With r2SCAN+rVV10, we obtain for InScTe3 [Cmc21] a K_0 of 27 GPa. Calculations on Fe4NiPt2Ga [I4/mmm] with r2SCAN meta-GGA yield a K_0 of 197 GPa. Calculations on C16H12CoN8 [P-1] with r2SCAN+rVV10 yield a K_0 of 20 GPa. With r2SCAN meta-GGA, we obtain for Cu3F5O [P-1] a K_0 of 87 GPa. Calculations on Ba5(BO3)3Br [C2221] with r2SCAN meta-GGA yield a K_0 of 65 GPa. Calculations on Sc3Si4Y2 [P21/c] with r2SCAN meta-GGA yield a K_0 of 93 GPa. With DFT (PBEsol), we obtain for Al2Cs2P2S [C2/m] a K_0 of 31 GPa. With r2SCAN meta-GGA, we obtain for B2Nd3Ni13 [P6/mmm] a K_0 of 160 GPa. With r2SCAN meta-GGA, we obtain for AgAl7Sr2 [P4mm] a K_0 of 62 GPa. Calculations on N3NaSi2 [P31] with r2SCAN meta-GGA yield a K_0 of 183 GPa. Calculations on thenardite-type cadmium orthosilicate (structure relaxed at the r²SCAN level) with RPA (remark: Reuss's bound; only a stand-in for this quantity) yield a K_0 of 122 GPa. In the lab, it shows a bulk modulus of 119.5 GPa (thenardite structure, high-pressure structure refinement). With r2SCAN meta-GGA, we obtain for CNV4Zn2 [P-3m1] a K_0 of 171 GPa. Calculations on Cs2Si2Te2S3 [P213] with r2SCAN+rVV10 yield a K_0 of 11 GPa. Calculations on In3GaSb4 [P-4m2] with DFT-LDA yield a K_0 of 48 GPa. Calculations on Ni6SnV [P4/mmm] with r2SCAN meta-GGA yield a K_0 of 208 GPa. Calculations on BH12N4Na [Cc] with r2SCAN meta-GGA yield a K_0 of 13 GPa. Calculations on GdSF (gadolinium fluorosulfide) [P4/nmm] with r2SCAN meta-GGA yield a K_0 of 111 GPa. Calculations on Ag2MnGaS4 [I-4] with r2SCAN meta-GGA yield a K_0 of 65 GPa. With r2SCAN meta-GGA, we obtain for AuCaCu [C2/m] a K_0 of 72 GPa. With r2SCAN meta-GGA, we obtain for RuSn4Zn [I4/mcm] a K_0 of 92 GPa. Calculations on Ba5Zn [C2/m] with r2SCAN meta-GGA yield a K_0 of 10 GPa. With r2SCAN meta-GGA, we obtain for Ga4O7Sr [C2/c] a K_0 of 102 GPa. Calculations on Ag2AlSc3 [P4/mmm] with r2SCAN meta-GGA yield a K_0 of 86 GPa. Calculations on ordered In0.25Al0.25Ga0.5P0.25Sb0.75 [Cm] with DFT (PBEsol) yield a K_0 of 55 GPa.